{"formula": "trigonal Na₅Ba₂O", "sg": "No. 164", "xc": "r²SCAN+rVV10", "volume of the unit cell (Z = 1) [Å³]": 291.5}
{"formula": "orthorhombic BaCd₂S₃", "sg": "No. 65", "xc": "AM05", "volume of the conventional unit cell (12 atoms) [Å³]": 326.7, "volume per atom [Å³]": 27.23}
{"formula": "trigonal U₃O₈", "sg": "No. 162", "xc": "r2SCAN meta-GGA", "volume of the conventional unit cell (Z = 1) [Å³]": 148.9}
{"formula": "rhombohedral Li₄CaN₂", "sg": "No. 166", "xc": "DFT (PBEsol)", "unit cell volume (hexagonal axes) [Å³]": 252.9, "number of atoms in the cell": 21}
{"formula": "tetragonal Sr₂Cu₂NiO₂Se₂", "sg": "No. 139", "xc": "r2SCAN meta-GGA", "unit cell volume (Z = 2) [Å³]": 299.8, "volume per atom [Å³]": 16.65}
{"formula": "trigonal MgMn₂GaSiTe₆", "sg": "No. 159", "xc": "r2SCAN meta-GGA", "unit cell volume (22 atoms) [Å³]": 612.7, "volume per atom [Å³]": 27.85}
{"formula": "hexagonal MoBr₃", "sg": "No. 193", "xc": "r²SCAN+U+rVV10", "unit-cell volume [Å³]": 239.1, "number of formula units Z": 2}
{"formula": "rutile-type IrO₂", "xc": "SevenNet-l3i5 (machine-learned potential)", "volume of the unit cell [Å³]": 65.89, "number of atoms in the cell": 6}
{"formula": "trigonal ordered In₀.₂₅Ga₀.₇₅S", "sg": "No. 156", "xc": "rVV10", "volume of the conventional unit cell [Å³]": 187.9, "number of atoms in the cell": 8}
{"formula": "tetragonal Li₂BeSiSe₄", "sg": "No. 82", "xc": "r2SCAN meta-GGA", "unit cell volume [Å³]": 337.0, "number of formula units Z": 2}
{"formula": "NaCuF₃ perovskite", "xc": "r2SCAN meta-GGA", "unit cell volume (Z = 4) [Å³]": 233.0, "volume per atom [Å³]": 11.65}
{"formula": "cubic V₃Pt", "sg": "No. 225", "xc": "DFT (PBE)", "volume of the unit cell (16 atoms) [Å³]": 221.9}
{"formula": "hexagonal SrGaGe", "sg": "No. 194", "xc": "r2SCAN meta-GGA", "cell volume V (Z = 4) [Å³]": 298.7}
{"formula": "tetragonal Fe₄Pt₅", "sg": "No. 139", "xc": "r2SCAN meta-GGA", "unit cell volume (Z = 2) [Å³]": 255.8}
{"formula": "trigonal In₃BN₃P", "sg": "No. 156", "xc": "PET-OMAD-S (machine-learned potential)", "cell volume V (Z = 1) [Å³]": 117.6, "volume per atom [Å³]": 14.70}
{"formula": "monoclinic KNa₇Ni₂O₆", "sg": "No. 12", "xc": "PBE+U", "cell volume [Å³]": 510.1, "number of formula units Z": 2}
{"formula": "orthorhombic CdZn₂S₃", "sg": "No. 44", "xc": "HSE06 hybrid DFT", "volume of the unit cell [Å³]": 259.7, "number of atoms in the cell": 12}
{"formula": "orthorhombic ErFeIr", "sg": "No. 74", "xc": "r2SCAN meta-GGA", "cell volume [Å³]": 202.6, "number of atoms in the cell": 12}
{"formula": "orthorhombic K₂SnO₃", "sg": "No. 62", "xc": "r2SCAN meta-GGA", "unit-cell volume (Z = 4) [Å³]": 418.8}
{"formula": "orthorhombic MnCoB₃", "sg": "No. 63", "xc": "r2SCAN meta-GGA", "unit cell volume (Z = 4) [Å³]": 154.0}
{"formula": "trigonal CdZnTe₂", "sg": "No. 156", "xc": "Stillinger-Weber (force field)", "volume of the conventional unit cell [Å³]": 372.2, "number of formula units Z": 3, "volume per atom [Å³]": 31.02}
{"formula": "cubic ScHfIrCo", "sg": "No. 216", "xc": "MACE-MPA-0 (machine-learned potential)", "cell volume (Z = 4) [Å³]": 263.8, "volume per atom [Å³]": 16.49}
{"formula": "LuTbFe4", "sg": "F-43m", "xc": "DFT (PBEsol)", "cell volume [Å³]": 348.6, "number of formula units Z": 4, "volume per atom [Å³]": 14.52}
{"formula": "PbHfO3", "sg": "R3m", "xc": "DFT (PBEsol)", "cell volume V (hexagonal axes, Z = 3) [Å³]": 213.6}